Simulation summary

Calculations on cubic La4 Mg1 Ru1 (F-43m, #216) with DFT-r2SCAN yield a permittivity at 633 nm (ε1) of -9.0 and a permittivity at 633 nm (ε2) of 22.